Computed values

[r2SCAN meta-GGA] Co2Ni5Ir [Immm]: plasma frequency ω_p = 4.83 eV, rms Fermi velocity ⟨v_F²⟩^(1/2) = 2.99 ×10⁵ m/s, ρ·λ = 8.42 ×10⁻¹⁶ Ω m², plasma frequency along the direction where it is lowest = 3.97 eV, largest principal value of ω_p = 6.11 eV, resistivity–mean free path product along the best axis = 5.83 ×10⁻¹⁶ Ω m²
[r2SCAN+rVV10] monoclinic LiPuBr6 [C2/m, monoclinic]: energy above the convex hull = 84 meV/atom, crystal binding energy relative to isolated atoms = 3.12 eV per atom, volumetric mass density = 4.97 g/cm3, ΔE_f with SOC = -1.378 eV per atom
[DFT (PBEsol)] rhombohedral Li7TaO6 [R3, rhombohedral], uniaxial strain ε = -2.4% along [0001]: frequency of the lowest Γ-point optical mode (negative values denote imaginary frequencies) = 176.3 cm-1, average high-frequency dielectric constant = 3.484, directionally averaged long-wavelength refractive index = 1.867, birefringence n_∥ − n_⊥ relative to the optic axis = 0.023
[r2SCAN+rVV10 with HSE06 band edges] tetragonal MgHgZn2Se4 [I-42m, tetragonal], vacancy on the Se sublattice, in the growth regime where the defect forms most readily: defect formation energy of the +2 charge state for E_F at the valence band edge = 0.49 eV, defect formation energy of the +1 charge state for E_F at the valence band edge = 1.64 eV, defect formation energy of the 0 charge state for E_F at the valence band edge = 1.85 eV, defect formation energy of the -1 charge state for E_F at the valence band edge = 4.34 eV, defect formation energy of the -2 charge state for E_F at the valence band edge = 6.37 eV
[r2SCAN meta-GGA] triclinic Zr13Rh2 [P-1, triclinic]: mean atomic volume = 21.8 Å3/atom
[r2SCAN shifted to the HSE06 gap with spin–orbit coupling] rhombohedral Sr2CuO2I [R-3m, rhombohedral]: direct-transition absorption onset at α = 1 × 10⁴ cm⁻¹ = 4.16 eV, computed E_onset − E_g = 0.10 eV, direct-transition absorption onset at α = 10 × 10⁴ cm⁻¹ = 4.52 eV, absorption coefficient at 589 nm from direct transitions = 0.00 per μm, photovoltaic efficiency limit of a 0.5 μm film from direct optical transitions = 0.0 %
[r2SCAN+U+rVV10] tetragonal SrCoCl4 [I41/a, tetragonal]: ⟨μ_spin(Co)⟩ including induced moments = 3 μ_B
[r2SCAN with HSE06 band edges] NbGa3/Si (111) Schottky contact (remark: this method failed its lab check): n-type Schottky barrier = 0.67 eV, p-type Schottky barrier = 0.45 eV
[r2SCAN meta-GGA] hexagonal Sc3PdAl3Si2 [P-62m, hexagonal]: rigidity modulus = 77.4 GPa, tensile modulus = 190 GPa, ν = 0.22, volumetric mass density = 4.09 g/cm3, bulk modulus B = 115 GPa, universal anisotropy index A^U = 0.23
[r2SCAN meta-GGA] Fe6NiGe6 [Immm]: Fe 3d partial density of states at the Fermi level per eV per Fe atom = 0.58, Ni 3d partial density of states at the Fermi level per eV per Ni atom = 0.86, Ge 4s partial density of states at the Fermi level per eV per Ge atom = 0.021, Ge 4p partial density of states at the Fermi level per eV per Ge atom = 0.18
[r2SCAN+rVV10 with HSE06 band edges] triclinic Ba2YAlSe5 [P-1, triclinic], K atom occupying a Ba lattice site, atomic position 2i: 0.13, 0.48, 0.29 (remark: further charges may be stable): E(-/0) - E_VBM = 0.42 eV, E_CBM - E(-/0) = 2.11 eV
[r2SCAN+U] trigonal Na14Mn2O9 [P-3, trigonal], temp. 300 K: lattice thermal conductivity κ_L = 4.1 W/m-K, lattice thermal conductivity κ_l in the absence of isotopic disorder = 4.1 W/m-K, κ_lat (grain size 100 nm) = 3.0 W/m-K, phononic thermal diffusivity = 1.6 mm²/s, ρc_v = 2.57 MJ/(m³ K), heat-capacity-weighted anharmonic phonon linewidth as a percentage of frequency = 4.2
[r2SCAN meta-GGA] monoclinic Y6C3OS2 [C2/m, monoclinic]: abs(C_Q) for S = 0.814 MHz, highest ν_NQR(S) = 0.439 MHz
[r2SCAN shifted to the HSE06 gap] monoclinic MnP2S6 [C2/c, monoclinic]: refractive index at 589 nm at 24° to the c axis = 2.46, real part of the refractive index for E ∥ b at 589 nm = 2.55, principal refractive index at 589 nm (51° from a) = 2.59
[r2SCAN+rVV10 shifted to the HSE06 gap] trigonal CsCaPuBr6 [P-31c, trigonal]: direct-transition absorption onset at α = 1 × 10⁴ cm⁻¹ = 5.52 eV, computed E_onset − E_g = 2.00 eV, direct-transition absorption onset at α = 10 × 10⁴ cm⁻¹ = 6.17 eV, absorption coefficient at 589 nm from direct transitions = 0.00 per μm, photovoltaic efficiency limit of a 0.5 μm film from direct optical transitions = 0.1 %
[r2SCAN meta-GGA] monoclinic La12Ru2Pt5 [C2/m, monoclinic], Mössbauer signal from 99Ru nuclei: chemical isomer shift of Ru relative to ruthenium metal = 0.31 mm/s, nuclear quadrupole coupling constant of ruthenium = -0.59 mm/s, principal EFG component V_zz at the Ru site = -7.66 ×10²¹ V/m², electric field gradient asymmetry η at the ruthenium nucleus = 0.70